Q: What does CHGNet 0.3.0+D3(BJ) (machine-learned potential) give for As1 Ga4 P3 (space group Amm2, No. 38)?
A: The conventional cell volume (16 atoms) is 330.7 Å³.

Q: What does HSE06 give for Be2 N2 Zn1 (space group Amm2, No. 38)?
A: The unit cell volume is 175.8 Å³, the number of formula units Z is 4 and the volume per atom is 8.790 Å³.

Task: estimate the PBE result for Be4 Mg1 N4 Zn1 (space group R-3m, No. 166).
Answer: volume of the conventional unit cell (hexagonal axes) 250.8 Å³, number of atoms in the cell 30 and volume per atom 8.360 Å³

Task: estimate the r2SCAN result for Ce1 Pt3 Si1 (space group P4mm, No. 99).
Answer: unit cell volume (5 atoms) 91.70 Å³ and volume per atom 18.34 Å³

Q: What does LDA give for cubic perovskite NaMoO3?
A: The conventional cell volume (Z = 1) is 55.51 Å³.

Q: What does r2SCAN give for Ca2 Ga3 Ni4 Si1 (space group P-4m2, No. 115)?
A: The volume of the unit cell is 160.4 Å³, the number of atoms in the cell is 10 and the volume per atom is 16.04 Å³.

Task: estimate the r2SCAN result for Bi1 Ir1 Zn1 (space group I4/mmm, No. 139).
Answer: conventional cell volume 227.0 Å³ and number of formula units Z 4

Q: What does r²SCAN+rVV10 give for As4 La5 S1 (space group I4/mmm, No. 139)?
A: The unit cell volume (Z = 2) is 572.4 Å³.

Task: estimate the r2SCAN result for Au3 Pd2 (space group Cmcm, No. 63).
Answer: unit cell volume (20 atoms) 328.4 Å³

Task: estimate the PBEsol result for Ag1 Fe2 Sb1 Te4 (space group Aem2, No. 39).
Answer: cell volume V 927.4 Å³ and number of atoms in the cell 32

Task: estimate the PBEsol result for Ba2WO5 (space group Pnma).
Answer: unit cell volume 479.7 Å³ and number of atoms in the cell 32

Task: estimate the WC result for 2H-ZnS.
Answer: unit cell volume (Z = 2) 78.52 Å³

Q: What does PBEsol give for Mg7 Se5 Te2 (space group R3m, No. 160)?
A: The cell volume V (hexagonal axes) is 1179 Å³ and the number of formula units Z is 3.

Task: estimate the PET-MAD-S 1.6 (machine-learned potential) result for Bi1 P1 Si1 Zn1 (space group R3m, No. 160).
Answer: conventional cell volume (hexagonal axes, 12 atoms) 293.5 Å³ and volume per atom 24.46 Å³

Q: What does MACE-MPA-0+D3(BJ) (machine-learned potential) give for Al3 As2 Ga2 In1 P4 (space group P1, No. 1)?
A: The volume of the conventional unit cell is 262.4 Å³, the number of formula units Z is 1 and the volume per atom is 21.87 Å³.

Q: What does r2SCAN give for Ac1 Zn1 (space group Pm-3m, No. 221)?
A: The conventional cell volume is 59.40 Å³, the number of formula units Z is 1 and the volume per atom is 29.70 Å³.

Task: estimate the MS-PBEl result for Al2 Cu3 La1 (space group P6/mmm, No. 191).
Answer: unit cell volume (6 atoms) 101.0 Å³

Q: What does PBEsol give for InGaPAs (space group I212121)?
A: The cell volume V (16 atoms) is 385.0 Å³.

Task: estimate the PET-OMat-S (machine-learned potential) result for MoRhNi2 (space group P4/mmm).
Answer: unit-cell volume 51.06 Å³, number of atoms in the cell 4 and volume per atom 12.76 Å³

Q: What does HSE06+D3(BJ) give for La2 S1 Se1 Te1 (space group P2/m, No. 10)?
A: The unit-cell volume (Z = 2) is 317.4 Å³ and the volume per atom is 31.74 Å³.

Q: What does r2SCAN give for LiSr2Fe2N3 (space group C2/c)?
A: The cell volume V (32 atoms) is 489.0 Å³.

Q: What does PET-MAD-S 1.6 (machine-learned potential) give for Hf2 N1 Ti1 (space group Cmmm, No. 65)?
A: The unit cell volume is 130.7 Å³, the number of formula units Z is 2 and the volume per atom is 16.34 Å³.

Task: estimate the PBEsol result for Al4 Ir1 Ni2 Pt1 (space group C2/m, No. 12).
Answer: cell volume V 207.0 Å³ and number of atoms in the cell 16

Task: estimate the LDA result for Ba2 Ir1 N1 Zn1 (space group P4/mmm, No. 123).
Answer: conventional cell volume 118.9 Å³, number of formula units Z 1 and volume per atom 23.79 Å³

Q: What does r²SCAN+rVV10 give for Cd1 Sn1 Te2 (space group P4mm, No. 99)?
A: The cell volume V (Z = 1) is 131.1 Å³ and the volume per atom is 32.77 Å³.

Q: What does SevenNet-l3i5 (machine-learned potential) give for Fe3Si (space group Fm-3m)?
A: The cell volume V (Z = 4) is 175.9 Å³.

Q: What does r2SCAN give for HfTaSi2 (space group P21/m)?
A: The cell volume is 127.6 Å³ and the number of formula units Z is 2.

Q: What does PBEsol give for SrMg2Au2Sn2 (space group R-3m)?
A: The unit cell volume (hexagonal axes) is 488.0 Å³, the number of formula units Z is 3 and the volume per atom is 23.24 Å³.

Q: What does SevenNet-0 (machine-learned potential) give for Li2 Pb1 Se3 (space group Imm2, No. 44) (remark: doubtful: it relaxed to a cell whose proportions differ from the given one's by over 8%)?
A: The conventional cell volume (12 atoms) is 315.6 Å³ and the volume per atom is 26.30 Å³.

Task: estimate the BEEF-vdW result for O6 S1 Si1 Sr1 (space group P312, No. 149).
Answer: unit cell volume 102.9 Å³ and number of atoms in the cell 9

Q: What does r2SCAN give for Al1 In3 Te4 (space group Pm-3m, No. 221)?
A: The unit cell volume is 230.8 Å³ and the number of atoms in the cell is 8.

Q: What does r²SCAN+U give for Mo2 O15 V4 (space group C2/m, No. 12)?
A: The unit cell volume is 550.2 Å³, the number of formula units Z is 2 and the volume per atom is 13.10 Å³.